Calculated properties

Q: What does DFT (PBEsol) give for triclinic Zr$_2$TaNb$_5$O$_{12}$ (P1, #1) (remark: doubtful)?
A: The low-frequency dielectric constant is 15.1.

Task: estimate the r2SCAN+U and HSE06 result for orthorhombic V$_2$O$_3$F (Imma, #74).
Answer: low-frequency dielectric constant 15.7

Q: What does DFT (PBEsol) give for NaClF (I4/mmm)?
A: The low-frequency dielectric constant is 7.5.

Task: estimate the r2SCAN meta-GGA result for orthorhombic AGS.
Answer: low-frequency dielectric constant 8.9
In the lab, AgGaS2 (chalcopyrite, I-42d) shows a static permittivity of 8.37.

Q: What does r2SCAN meta-GGA give for orthorhombic dicalcium silicide?
A: The low-frequency dielectric constant is 24.8.

Task: estimate the r2SCAN and r2SCAN+rVV10 result for monoclinic ZrCl$_4$ (zirconium(IV) chloride) (P2/c, #13).
Answer: low-frequency dielectric constant 5.9

Task: estimate the r2SCAN meta-GGA result for monoclinic Sc$_4$N$_2$S$_3$ (C2/m, #12).
Answer: low-frequency dielectric constant 17.6

Q: What does r2SCAN and r2SCAN+rVV10 give for orthorhombic Ba$_3$AlP$_3$ (Cmce, #64)?
A: The low-frequency dielectric constant is 19.7.

Task: estimate the r2SCAN and r2SCAN+rVV10 result for monoclinic YBiS$_3$ (P2$_1$/m, #11).
Answer: low-frequency dielectric constant 17.9

Task: estimate the r2SCAN and r2SCAN+rVV10 result for triclinic Bi$_2$MgF$_{12}$ (P-1, #2).
Answer: low-frequency dielectric constant 5.7

Q: What does r2SCAN meta-GGA give for tetragonal ordered AlAs$_{0.5}$P$_{0.5}$ (I-42d, #122)?
A: The low-frequency dielectric constant is 9.9.

Task: estimate the DFT (PBEsol) result for cubic CaMgGe (F-43m, #216) (remark: doubtful).
Answer: low-frequency dielectric constant 17.4

Task: estimate the r2SCAN meta-GGA result for hexagonal Sr$_4$Mg$_3$F$_{14}$ (P-62m, #189).
Answer: low-frequency dielectric constant 10.0

Q: What does r2SCAN meta-GGA give for monoclinic KNa$_2$POS$_3$ (Cm, #8) (P = 1.5 GPa)?
A: The low-frequency dielectric constant is 6.7.

Q: What does r2SCAN+D3(BJ)-ATM give for monoclinic Ba$_2$BiNbO$_6$ (C2/m, #12)?
A: The low-frequency dielectric constant is 232.4.

Q: What does r2SCAN meta-GGA give for rhombohedral Sr$_6$ScAl(BO$_3$)$_6$ (R-3, #148)?
A: The low-frequency dielectric constant is 10.1.

Q: What does DFT (PBEsol) give for ZnInAlS4 (I-4) (+3% biaxial strain in the (100) plane)?
A: The low-frequency dielectric constant is 9.1.

Q: What does r2SCAN meta-GGA give for tetragonal Cs$_2$SnCl$_5$I (I4mm, #107) (at the lattice parameters of Cs$_2$GeCl$_5$I)?
A: The low-frequency dielectric constant is 6.3.

Q: What does r2SCAN+U and HSE06 give for LuWO4 (P2/c)?
A: The low-frequency dielectric constant is 17.9.

Q: What does r2SCAN+D4 give for Ga4CN2O (I-42m) (on the lattice of Al4CN2O)?
A: The low-frequency dielectric constant is 9.8.

Q: What does r2SCAN+rVV10 and HSE06 give for rhombohedral CrGeSe$_3$ (R-3, #148)?
A: The low-frequency dielectric constant is 10.8.

Q: What does r2SCAN meta-GGA give for AlInWO6 (P312, no. 149) (under biaxial strain of -1% in the (10-10) plane)?
A: The low-frequency dielectric constant is 26.3.

Q: What does r2SCAN and HSE06 give for trigonal InAlIrO$_6$ (P-31c, #163)?
A: The low-frequency dielectric constant is 17.5.

Q: What does r2SCAN meta-GGA give for La4Sc3AlO12 (P-1)?
A: The low-frequency dielectric constant is 30.9.

Task: estimate the r2SCAN meta-GGA result for orthorhombic BaBi$_2$O$_6$ (Fddd, #70).
Answer: low-frequency dielectric constant 12.1

Q: What does DFT (PBEsol) give for monoclinic ordered SiTe$_{1.5}$S$_{0.5}$ (C2, #5) (remark: doubtful)?
A: The low-frequency dielectric constant is 11.6.

Q: What does r2SCAN meta-GGA give for delafossite LuAgO2 (R-3m)?
A: The low-frequency dielectric constant is 10.3.

Q: What does DFT (PBEsol) give for triclinic MgGaAlSe$_2$Te$_2$ (P1, #1)?
A: The low-frequency dielectric constant is 10.2.

Q: What does DFT (PBEsol) give for tetragonal Li$_3$PS$_4$ (lithium orthothiophosphate) (I-42m, #121)?
A: The low-frequency dielectric constant is 7.0.

Q: What does DFT (PBEsol) give for Na2ZrSeO6 (R-3)?
A: The low-frequency dielectric constant is 26.2.

Q: What does r2SCAN+U and HSE06 give for Sm2CoMnO6 (P21/c)?
A: The low-frequency dielectric constant is 17.7.

Q: What does DFT (PBEsol) give for tetragonal ordered Al$_{0.5}$In$_{0.5}$O (I4mm, #107) (+2% [110] uniaxial strain, lateral dimensions fixed)?
A: The low-frequency dielectric constant is 10.4.